Calculations on Ir2TaAl (P4/mmm, tetragonal) with r²SCAN yield a worst-axis ρ_0λ of 10.4 ×10⁻¹⁶ Ω m². With r²SCAN, we obtain for Ca3Ni7Sn2 (R-3m) a worst-axis ρ_0λ of 42.2 ×10⁻¹⁶ Ω m². With r2SCAN+rVV10, we obtain for La4Sb2AsSe (P2/m, monoclinic) a worst-axis ρ_0λ of 33.6 ×10⁻¹⁶ Ω m². With r²SCAN, we obtain for ZrPt8Al2 (Immm, orthorhombic) a worst-axis ρ_0λ of 17.7 ×10⁻¹⁶ Ω m².